Simulation summary

Within r2SCAN+rVV10, RbZnAlAs2 in Cmme is found to have an energy above the convex hull of 46 meV atom⁻¹, a cohesive energy of 3.01 eV atom⁻¹ and a volumetric mass density of 4.10 g/cm³.
UOI in C2/m, no. 12 was studied in r2SCAN+rVV10, where its energy above the convex hull equals 77 meV atom⁻¹, its cohesive energy equals 5.85 eV atom⁻¹, its volumetric mass density equals 7.58 g/cm³ and its formation enthalpy with spin-orbit coupling equals -2.375 eV atom⁻¹.
Within r2SCAN+rVV10, Cs₈Au₄Br₃Cl in R-3m, no. 166 is found to have an energy above the convex hull of 79 meV atom⁻¹, a cohesive energy of 2.85 eV atom⁻¹, a volumetric mass density of 4.83 g/cm³ and a formation enthalpy with spin-orbit coupling of -1.114 eV atom⁻¹.
Y₄Te₃Se₂S₂ in C2/m, no. 12 was studied in r2SCAN+rVV10, where its energy above the convex hull equals 13 meV atom⁻¹, its cohesive energy equals 5.22 eV atom⁻¹, its volumetric mass density equals 5.08 g/cm³ and its formation enthalpy with spin-orbit coupling equals -1.904 eV atom⁻¹.